Calculated properties

## crystalline TaN on a-HfO₂, with 4.5 interfacial O atoms per nm²
r2SCAN with HSE06 band edges results
remark: a learned potential made the glass; doubtful
hole Schottky barrier: 2.384 eV

## Zr₃Ga on a-SiO₂
r2SCAN with HSE06 band edges results
remark: a learned potential made the glass; doubtful
hole Schottky barrier: 5.436 eV

## crystalline Nb₃Zn on a-ZrO₂
r2SCAN with HSE06 band edges results
remark: a learned potential made the glass; doubtful
hole Schottky barrier: 4.138 eV

## CoSi₂(110) [Fm-3m] on top of BiVO₄(010) [Pbcn]
r2SCAN+rVV10 with HSE06 band edges results
remark: this method failed a lab check: a barrier's change between two metals on one substrate
hole Schottky barrier: 2.92 eV

## Ti₃Au on a-HfSiO₄
r2SCAN with HSE06 band edges results
remark: a learned potential made the glass; doubtful
hole Schottky barrier: 4.75 eV

## Mo₃Ir on a-ZrO₂
r2SCAN with HSE06 band edges results
remark: a learned potential made the glass; doubtful
hole Schottky barrier: 3.865 eV

## 4H-SiC covered by a-Ga₀.₉Y₀.₁O₁.₅
r2SCAN with hybrid band edges results
remark: a learned potential made the glass
valence band offset ΔEv (positive if lower in the insulator): 2.473 eV

## CuIr on amorphous ZrO2
r2SCAN with HSE06 band edges results
remark: a learned potential made the glass; doubtful
hole Schottky barrier: 3.612 eV

## GaN covered by a-Be₀.₆La₀.₄O₁.₀₃N₀.₁₁
r2SCAN with hybrid band edges results
remark: a learned potential made the glass
valence band offset ΔEv (positive if lower in the insulator): 0.181 eV

## Mo₃Ga(100) [Pm-3n] on top of Bi₂Se₃O₁₀(100) [C2/c]
r2SCAN+rVV10 with HSE06 band edges results
remark: this method failed a lab check: a barrier's change between two metals on one substrate
hole Schottky barrier: 3.10 eV

## FeSi on a-HfO₂
r2SCAN with HSE06 band edges results
remark: a learned potential made the glass; doubtful
hole Schottky barrier: 3.703 eV

## 4H-SiC covered by a-Mg₀.₈Tb₀.₂O₀.₆₇N₀.₂₉
r2SCAN with hybrid band edges results
remark: a learned potential made the glass; 4f levels left out
valence band offset ΔEv (positive if lower in the insulator): 1.06 eV

## crystalline ReTa on a-ZrO₂, with 7 interfacial O atoms per nm²
r2SCAN with HSE06 band edges results
remark: a learned potential made the glass; doubtful
hole Schottky barrier: 3.846 eV

## Mg₃Hf on a-HfO₂
r2SCAN with HSE06 band edges results
remark: a learned potential made the glass; doubtful
hole Schottky barrier: 4.557 eV

## Pt₃Pb on a-HfO₂
r2SCAN with HSE06 band edges results
remark: a learned potential made the glass; doubtful
hole Schottky barrier: 3.256 eV

## InAlAs₂(001) covered by a-Al₂O₃
r2SCAN with hybrid band edges results
remark: a learned potential made the glass; this method failed its lab check
valence band offset ΔEv (positive if lower in the insulator): 4.21 eV
barrier from the valence band of the semiconductor to the conduction band of the insulator: 2.90 eV

## 4H-SiC covered by a-P₀.₅Sc₀.₅O₁.₇₁N₀.₁₉
r2SCAN with hybrid band edges results
remark: a learned potential made the glass
valence band offset ΔEv (positive if lower in the insulator): 1.657 eV

## 4H-SiC covered by a-Ga₀.₉Sr₀.₁O₁.₄₅
r2SCAN with hybrid band edges results
remark: a learned potential made the glass
valence band offset ΔEv (positive if lower in the insulator): 2.651 eV

## Ni₃La on a-SiO₂
r2SCAN with HSE06 band edges results
remark: a learned potential made the glass; doubtful
hole Schottky barrier: 5.89 eV

## BaPd(010) [Cmcm] on top of BiCuS₂(001) [Pnma]
r2SCAN+rVV10 with HSE06 band edges results
remark: this method failed a lab check: a barrier's change between two metals on one substrate
hole Schottky barrier: 1.04 eV

## V₃Ru on a-HfO₂
r2SCAN with HSE06 band edges results
remark: a learned potential made the glass; doubtful
hole Schottky barrier: 4.099 eV

## Mo₃Ag on a-HfO₂
r2SCAN with HSE06 band edges results
remark: a learned potential made the glass; doubtful
hole Schottky barrier: 4.00 eV

## largely disordered Pt₃Zr on a-HfSiO₄, with 7 interfacial O atoms per nm²
r2SCAN with HSE06 band edges results
remark: a learned potential made the glass; doubtful
hole Schottky barrier: 3.278 eV